| Compound | Symmetry | Case | Method | Sommerfeld coefficient γ [mJ/(mol K²)] |
|---|---|---|---|---|
| (110)-oriented Ni₃Sc₂Y surface | P4/mmm | 4.5 Å thick layer | PBEsol+DMFT | 11.532 |